{"compound": "NaGaTe2", "space_group": "#140", "method": "PBE", "volume of the unit cell (Z = 4) [Å³]": 473.0}
{"compound": "Cd2Sn2P3Sb", "space_group": "#5", "method": "PET-OMat-S (machine-learned potential)", "conventional cell volume [Å³]": 455.9, "number of formula units Z": 2}
{"compound": "MgAl3SnN5", "space_group": "C2221", "method": "r2SCAN", "cell volume [Å³]": 467.2, "number of atoms in the cell": 40}
{"compound": "CuZnSn2O6", "space_group": "#146", "method": "SevenNet-l3i5 (machine-learned potential)", "conventional cell volume (hexagonal axes, Z = 3) [Å³]": 354.5, "volume per atom [Å³]": 11.82}
{"compound": "Ni7SnAl4", "space_group": "P-3m1", "method": "PBEsol", "cell volume [Å³]": 145.9, "number of atoms in the cell": 12, "volume per atom [Å³]": 12.16}
{"compound": "HfSSe", "space_group": "#164", "method": "PBE+D3(BJ)", "remark": "doubtful", "cell volume V [Å³]": 137.1, "number of atoms in the cell": 6, "volume per atom [Å³]": 22.86}
{"compound": "Li5HfP3", "space_group": "C2/c", "method": "CHGNet 0.3.0+D3(BJ) (machine-learned potential)", "volume of the conventional unit cell [Å³]": 596.5, "number of formula units Z": 4}
{"compound": "dilithium imide", "space_group": "#62", "method": "HSE06", "unit cell volume (16 atoms) [Å³]": 133.4}
{"compound": "BaCu4As2", "space_group": "Cmmm", "method": "r2SCAN", "unit cell volume [Å³]": 258.4, "number of formula units Z": 2}
{"compound": "SiTa", "space_group": "P63/mmc", "method": "SevenNet-l3i5 (machine-learned potential)", "remark": "doubtful: it relaxed to a cell whose proportions differ from the given one's by over 8%", "unit cell volume [Å³]": 65.79, "number of formula units Z": 2}
{"compound": "BaMg(OH)4", "space_group": "#129", "method": "r2SCAN", "conventional cell volume (20 atoms) [Å³]": 276.8, "volume per atom [Å³]": 13.84}
{"compound": "CsPr3Ru6Ir2Si6Sb2", "space_group": "#115", "method": "r2SCAN", "unit cell volume [Å³]": 402.6, "number of atoms in the cell": 20}
{"compound": "211 MAX phase vanadium aluminium carbide", "method": "vdW-DF-cx", "unit cell volume (Z = 2) [Å³]": 94.15}
{"compound": "Ag2InGa2Sn3", "space_group": "#21", "method": "SevenNet-l3i5 (machine-learned potential)", "remark": "doubtful: it relaxed to a cell whose proportions differ from the given one's by over 8%", "cell volume [Å³]": 372.3, "number of atoms in the cell": 16}
{"compound": "ordered In0.25Ga0.75S", "space_group": "#156", "method": "PBE+D3(BJ)", "unit cell volume [Å³]": 182.4, "number of atoms in the cell": 8}
{"compound": "Sc3HfAl2Rh6", "space_group": "Immm", "method": "PBEsol", "volume of the conventional unit cell [Å³]": 366.6, "number of atoms in the cell": 24}